We ran r2SCAN+rVV10 on melt-quenched amorphous Si0.65La0.3B0.05O1.44N0.25 (remark: a learned potential made the glass) and found that its high-frequency dielectric constant is 3.18 and its static relative permittivity is 10.8.